{"compound": "Zn2Ge5N8", "space_group": "Cmc21, No. 36", "method": "DFT (r2SCAN)", "ΔHf [eV atom⁻¹]": -0.18}
{"compound": "TiGeTe4", "space_group": "P21212, No. 18", "method": "MACE-MPA-0 (machine-learned potential)", "θD^el [K]": 164.6}
{"compound": "NaHf2N3", "space_group": "P-3m1, No. 164", "method": "BLYP", "lowest optical phonon frequency at Γ (imaginary shown as negative) [1/cm]": 59.40}
{"compound": "(110) Fe4Pt5Ni surface", "space_group": "P4/mmm, No. 123", "system": "d_slab = 7.6 Å", "method": "HISS", "remark": "doubtful: it includes the strain energy of another functional's geometry", "surface energy γ [J/m2]": 1.80}
{"compound": "Ag2Al3", "space_group": "C2/m, No. 12", "method": "DFT (r2SCAN)", "mean density of states in a window of roughly ±0.4 eV centred on EF [states/eV per atom]": 0.313}
{"compound": "Li2MnBr6", "space_group": "R-3", "method": "r2SCAN+U+rVV10", "nearest-neighbour Mn–Br distance [Å]": 2.48, "nearest-neighbour Li–Br distance [Å]": 2.67}
{"compound": "Y6Bi3Sb2Se", "space_group": "C2/m, No. 12", "method": "r2SCAN+rVV10", "hyperbolic bandwidth [eV]": 0.00, "mean imaginary part of the interband dielectric function from 800 to 2500 nm": 4.7}
{"compound": "Cu2HgSnSTe3", "space_group": "Cm, No. 8", "system": "+3% uniaxial deformation along [010], cell otherwise fixed", "method": "hybrid DFT (HSE06)", "remark": "doubtful", "calculated energy gap [eV]": 0.32}
{"compound": "amorphous Ge26Si5Se69", "method": "r2SCAN with HSE06's shift", "remark": "a learned potential made the glass; this method failed a lab check: Tauc gap, between like materials", "calculated Tauc band gap [eV]": 1.587}
{"compound": "Ta2V2C3", "space_group": "P-1, No. 2", "system": "Hf on the Ta site (Hf_Ta), 1/10 substitution", "method": "DFT (PBEsol)", "energy of substitution [eV]": -0.43}
{"compound": "Y4C2Sb", "space_group": "Cmcm, No. 63", "system": "3d core orbital of antimony, reference: antimony, in space group 166", "method": "DFT (r2SCAN)", "BE relative to EF [eV]": 527.32, "core-level ΔEb [eV]": -0.88, "initial-state core-level shift [eV]": -1.18, "final-state relaxation component of ΔBE [eV]": 0.31}
{"compound": "GdNiGa4", "space_group": "Cmcm, No. 63", "method": "DFT (r2SCAN)", "cell volume per atom [Å3/atom]": 17.0}
{"compound": "BaZn2Al", "space_group": "R-3m", "method": "AM05", "cell volume per atom [Å3/atom]": 24.4}
{"compound": "WPtNi", "space_group": "P4/nmm", "method": "DFT (r2SCAN)", "lowest optical phonon frequency at Γ (imaginary shown as negative) [1/cm]": 51.33}
{"compound": "double perovskite Sr2InSbO6", "method": "DFT (r2SCAN)", "Fröhlich α (electrons)": 1.80, "polaron binding energy E_pol (electron) [meV]": 108, "conduction-band polaron mass [m₀]": 0.53, "hole Fröhlich coupling constant": 4.43, "E_bind of the hole polaron [meV]": 278, "hole-polaron mass m_pol [m₀]": 7.0}
{"compound": "ordered Hf0.5Zr0.5O2", "space_group": "Pc, No. 7", "system": "H–Sr defect pair (H_i–Sr_Hf), chemically ordered alloy", "method": "hybrid DFT (HSE06)", "(-/3-) CTL above the VBM [eV]": 4.05, "(-/3-) CTL below the CBM [eV]": 1.53}
{"compound": "Rb2LiTlTe2", "space_group": "Ibam", "method": "hybrid DFT (HSE06)", "calculated energy gap [eV]": 1.72}
{"compound": "(0001) D019 Ti3In surface", "space_group": "P63/mmc, No. 194", "system": "outermost layer Ti3In, subsurface Ti3In", "method": "DFT (r2SCAN)", "directionally averaged tensile surface stress [N/m]": 1.4}
{"compound": "Cs3Gd2Br9", "space_group": "R-3c, No. 167", "system": "Mössbauer hyperfine parameters of 155Gd", "method": "r2SCAN+rVV10", "isomer shift δ at the Gd site referred to a source embedded in SmPd3 [mm/s]": 0.50, "Gd Mössbauer quadrupole coupling constant e²qQ [mm/s]": 2.18, "zz component of the Gd electric-field-gradient tensor in its principal axis system [×10²¹ V/m²]": 4.94, "η of the EFG at Gd": 0.00}
{"compound": "CaYNi", "space_group": "Cmcm", "method": "DFT (r2SCAN)", "incompressibility [GPa]": 38}
{"compound": "Li2VO2(PO4)", "space_group": "Pna21, No. 33", "system": "conduction-band electrons", "method": "HSE06 with spin–orbit coupling", "remark": "The electrons are so heavy that they may hop rather than move in bands, which the calculation assumes", "Seebeck coefficient (1e+18 cm⁻³ doping, 300 K) [μV/K]": -746, "Seebeck coefficient (1e+19 cm⁻³ doping, 300 K) [μV/K]": -547, "Seebeck coefficient (1e+20 cm⁻³ doping, 300 K) [μV/K]": -349, "Seebeck coefficient (1e+21 cm⁻³ doping, 300 K) [μV/K]": -151}
{"compound": "CrAsSe4", "space_group": "C2/m", "method": "r2SCAN+rVV10", "net magnetic moment μ [μB per atom]": 0.38}
{"compound": "SrRuRhGe2", "space_group": "I-4m2, No. 119", "method": "DFT (r2SCAN)", "elastic tensor component C11 [GPa]": 193, "elastic tensor component C12 [GPa]": 73.1, "elastic tensor component C13 [GPa]": 52.6, "elastic tensor component C33 [GPa]": 107, "elastic tensor component C44 [GPa]": 59.6, "elastic tensor component C66 [GPa]": 86.0}
{"compound": "Ag3Cl4F", "space_group": "Cc, No. 9", "method": "r2SCAN+rVV10", "energy above hull (E_hull) [meV atom⁻¹]": 43, "cohesive energy of the solid [eV atom⁻¹]": 2.67, "D_calc [g/cm^3]": 4.63}